Computed values

| Formula | Symmetry | Theory | Volume of the unit cell [Å³] | Number of formula units Z | Volume per atom [Å³] |
|---|---|---|---|---|---|
| TaRu5Si4 (tantalum ruthenium silicide) | P4/mmm, tetragonal | DFT-r2SCAN | 129.9 | 1 | 12.99 |